NbGe2 (I4/mmm)
functional: GGA-PBEsol
unit-cell volume: 95.62 Å³
number of atoms in the cell: 6

CaSc2O4 (Pnma)
functional: r²SCAN
unit-cell volume (Z = 4): 328.2 Å³

Pd6In3Hf2Ga (Cmmm)
functional: HSE
unit-cell volume: 416.7 Å³
number of formula units Z: 2

Ga2AlAsS3 (Cm)
functional: DFT-LDA
unit-cell volume: 299.9 Å³
number of formula units Z: 2

FePd6Au (P4/mmm)
functional: EAM (force field)
unit-cell volume (8 atoms): 117.1 Å³
volume per atom: 14.64 Å³

WAl (P4/nmm)
functional: HSE
unit-cell volume (4 atoms): 61.12 Å³

NaBiZr2O6 (Imm2)
functional: SCAN+rVV10
unit-cell volume: 266.1 Å³
number of formula units Z: 2

Zr8In (I4/mmm)
functional: r²SCAN
unit-cell volume: 414.0 Å³
number of formula units Z: 2